Computed values

rock-salt ZrN in Fm-3m, +6.75% shear strain between [001] and [110] by rVV10 (remark: without LO-TO splitting) => ω_max(Γ) 469 1/cm
H4GeNCl3 in R3, rhombohedral by vdW-DF2 (remark: without LO-TO splitting) => ω_max(Γ) 3290 1/cm
L12 TiZn3 in Pm-3m, cubic by r²SCAN (remark: without LO-TO splitting) => ω_max(Γ) 267 1/cm
Cd6Cu in R-3, rhombohedral by PBEsol (remark: doubtful: it relaxed to a cell whose proportions differ from the given one's by over 8%; without LO-TO splitting) => ω_max(Γ) 147 1/cm
BaSrBi2O6 in P21, monoclinic by r²SCAN (remark: without LO-TO splitting) => ω_max(Γ) 571 1/cm
AgPt7 in R-3m, rhombohedral by EAM (force field) (remark: without LO-TO splitting) => ω_max(Γ) 169 1/cm
Mg2AgInSe4 in I-42m, tetragonal, +1.5% (100) biaxial strain by HSE06 (remark: without LO-TO splitting) => ω_max(Γ) 276 1/cm
CsPbSbBr6 in P312 by MACE-MPA-0 (machine-learned potential) (remark: without LO-TO splitting) => ω_max(Γ) 176 1/cm